Calculated properties

NaHg2AsBr2 in I-42d, tetragonal by r2SCAN+rVV10 -> magnetic moment 0.00 μB/formula unit
C1b MnPtSn by PBEsol -> magnetic moment 3.53 μB/formula unit